Sb4SeO7 (space group P-1, no. 2)
functional: rev-vdW-DF2
unit cell volume (24 atoms): 383.1 Å³

PtNiGeSi (space group P2_1/m, no. 11)
functional: PET-MAD-S 1.6 (machine-learned potential)
unit cell volume (8 atoms): 114.0 Å³

NaAg2In3S6 (space group C2/m, no. 12)
functional: PET-OMat-S (machine-learned potential)
unit cell volume (24 atoms): 503.3 Å³

dichromium triselenide (space group C2/c, no. 15)
functional: r2SCAN+rVV10
unit cell volume (Z = 16): 1598 Å³